First-principles data

Formula; Symmetry; Case; Theory; Remark; Result
rutile SnO2; P42/mnm; C on O's site; DFT-r2SCAN; "C_O(+6) may not be converged; the host may rearrange around C_O(+6)"; metastable (6+/5+) defect level above the top of the valence band 0.32 eV
beta-Si3N4; P6_3/m, no. 176; complex of a H interstitial and B substituting for Si; DFT-HSE06; -; "metastable (0/1−) defect level above the top of the valence band 5.13 eV; metastable (0/1−) defect level below the bottom of the conduction band 0.64 eV; metastable (1−/2−) defect level above the top of the valence band 3.10 eV; metastable (1−/2−) defect level below the bottom of the conduction band 2.67 eV"
ordered Hf0.5Zr0.5O2; Pc, no. 7; complex of a Hf vacancy defect and W substituting for Hf, ordered alloy phase; DFT-HSE06; "W_Hf–v_Hf(-5) may not be converged; W_Hf–v_Hf can rearrange into a lower defect; a level of W_Hf–v_Hf may be missing"; "metastable (5−/6−) defect level above the top of the valence band 5.44 eV; metastable (5−/6−) defect level below the bottom of the conduction band 0.14 eV"
alpha-Al2O3; R-3c, no. 167; complex of Y substituting for Al and Cl substituting for O; DFT-HSE06; the host may rearrange around Cl_O–Y_Al(-1); "metastable (0/1−) defect level above the top of the valence band 7.82 eV; metastable (0/1−) defect level below the bottom of the conduction band 0.29 eV"